DFT results

When GdZnAsO (space group P4/nmm) is calculated with r²SCAN, the highest magnetic moment on any atom is 6.85 μ_B, the magnetization is 0.00 T and the energy of the lowest non-ferromagnetic order relative to the ferromagnetic state is -5 meV per magnetic atom. When trigonal Zn2HgS3 (space group P3m1, No. 156) is calculated with LDA, the ΔE_f is -0.64 eV atom⁻¹. We ran PBE+D3(BJ) on an atomically thin sheet of tetragonal ordered Sn0.5Ge0.5S2 (space group I41/a, No. 88) (N = 3 layers) and found that its energy of cleavage is 0.32 J/m^2. When rutile SnO2 (space group P42/mnm) (at 4 GPa) is calculated with PBEsol, the (V − V_0)/V_0 is -2.011 %. We ran PET-OMAD-S (machine-learned potential) on Ti2CuAg (space group P4/mmm) and found that its softest optical mode frequency at q = 0 (negative if unstable) is 93.79 cm-1. We ran PBE on WC-type niobium mononitride (space group P-6m2, No. 187) and found that its crystallographic density D_x is 8.11 g/cc, its ΔE vs. competing phases is -71 meV per atom, its cohesive energy (E_coh) is 7.27 eV atom⁻¹ and its total DOS at the Fermi energy is 0.11 per eV per atom. Experiment gives NbN (phase not stated) a density of 8.4 g/cm³ (298 K) and a cohesive energy of 7.51 eV per atom. When orthorhombic Be3Tl2S4 (space group C222, No. 21) is calculated with r²SCAN, the magnetic moment is 0.00 μ_B/atom. When cubic Cs2WO4 (cesium tungstate) (space group Fd-3m, No. 227) is calculated with r²SCAN, the magnetic moment is 0.00 μ_B/atom. We ran r²SCAN on orthorhombic LuCeO3 (space group Pnma, No. 62) and found that its crystallographic density D_x is 8.37 g/cc and its cohesive energy (E_coh) is 7.10 eV atom⁻¹. When tetragonal Al2InN2Sb (space group I-4m2, No. 119) is calculated with PBEsol (remark: without LO-TO splitting), the highest-frequency Γ mode without LO–TO splitting is 647 cm-1. When Cs3Bi7 (space group R3) is calculated with PBE, the crystallographic density D_x is 5.53 g/cc, the ΔE vs. competing phases is 44 meV per atom and the cohesive energy (E_coh) is 2.20 eV atom⁻¹. We ran r²SCAN on cubic SnF2 (tin(II) fluoride) (space group Fm-3m, No. 225) and found that its computed minimum vertical gap between the valence and conduction bands is 3.76 eV. We ran r²SCAN on rhombohedral RbGeAsI6 (space group R3, No. 146) and found that its crystallographic density D_x is 3.80 g/cc, its ΔE vs. competing phases is 53 meV per atom and its cohesive energy (E_coh) is 2.22 eV atom⁻¹. When BaNiO3-type barium titanium sulfide is calculated with r²SCAN, the magnetic moment is 0.00 μ_B/atom. When epsilon-zirconium dihydride (space group I4/mmm, No. 139) is calculated with PET-OMAD-S (machine-learned potential) (remark: without LO-TO splitting), the highest-frequency Γ mode without LO–TO splitting is 1250 cm-1. We ran HSE06 on monoclinic AuTlSe3 (space group C2/c, No. 15) and found that its computed minimum vertical gap between the valence and conduction bands is 1.66 eV.